r2SCAN meta-GGA predicts that Ba₂PtAgN (space group P4/mmm) has a ρλ along the c-axis of 15.59 10⁻¹⁶ Ω m².